DFT results

Compound & Symmetry & Case & Functional & Remark & Result \\
\hline
Y$_4$ZnAl & No. 123 & - & r²SCAN & - & energy above hull 37 meV/atom; cohesive energy 3.86 eV/atom; states at Fermi level 0.57 per eV per atom; unenhanced Sommerfeld coefficient 8.04 mJ/(mol K²); density 4.64 g/cm³ \\
ScNi$_2$In & No. 194 & - & r²SCAN & - & energy above hull 31 meV/atom; cohesive energy 4.37 eV/atom; states at Fermi level 0.66 per eV per atom; unenhanced Sommerfeld coefficient 6.20 mJ/(mol K²); density 7.39 g/cm³ \\
Sc$_6$Co$_2$Sn & No. 71 & - & r²SCAN & - & energy above hull 17 meV/atom; cohesive energy 4.44 eV/atom; states at Fermi level 0.55 per eV per atom; unenhanced Sommerfeld coefficient 11.70 mJ/(mol K²); density 4.63 g/cm³; formation energy with spin-orbit coupling -0.346 eV/atom \\
RbV(HPO$_3$)$_2$ & No. 36 & - & r²SCAN+U & - & vibrational entropy (50 K) 20 J/(mol K); vibrational entropy (100 K) 64 J/(mol K); vibrational entropy (200 K) 143 J/(mol K); vibrational entropy (298 K) 209 J/(mol K); vibrational entropy (600 K) 358 J/(mol K); vibrational entropy (1000 K) 488 J/(mol K) \\
V$_2$InO$_6$ & No. 12 & +2.25% biaxial strain in the (001) plane, other dimensions held & PBEsol+DMFT & - & electronic heat capacity coefficient γ 19.737 mJ/(mol K²) \\
HfSi$_2$O$_6$ & No. 15 & - & r²SCAN & - & isochoric heat capacity (50 K) 19.8 J/(mol K); isochoric heat capacity (100 K) 53.1 J/(mol K); isochoric heat capacity (200 K) 108.0 J/(mol K); isochoric heat capacity (298 K) 144.0 J/(mol K); isochoric heat capacity (600 K) 193.5 J/(mol K); isochoric heat capacity (1000 K) 211.5 J/(mol K) \\
AuGa with Pt on 4 of 12 Au sites and Pb on 6 of 12 Ga sites & - & - & r²SCAN & it fails the test of stability & volume change on forming from the elements -0.750 %; heat of formation -0.260 eV/atom; energy above competing phases 0.050 eV/atom \\
V$_3$Ru$_5$CuGe & No. 160 & element: Ge & r²SCAN, harmonic, at constant volume & - & harmonic heat capacity at 298 K by r2SCAN 230 J/(mol K) \\
VRe$_8$ & No. 139 & on the lattice of VW8 & PBEsol+DMFT & - & electronic heat capacity coefficient γ 23.301 mJ/(mol K²) \\
Nb$_6$MnAs$_2$ & No. 189 & - & r²SCAN & - & energy above hull 67 meV/atom; cohesive energy 5.67 eV/atom; states at Fermi level 0.53 per eV per atom; unenhanced Sommerfeld coefficient 11.25 mJ/(mol K²); density 8.45 g/cm³ \\
BaMnRhP2 & I-4m2 & - & PBEsol+DMFT & - & electronic heat capacity coefficient γ 9.305 mJ/(mol K²) \\
a-C$_{69}$H$_{13}$O$_7$Si$_{11}$ (mass density 2.649 g cm⁻³) & - & - & r²SCAN+rVV10 & a learned potential made the glass & vibrational entropy at 300 K 0.769 k_B per atom; zero-point energy 169 meV/atom \\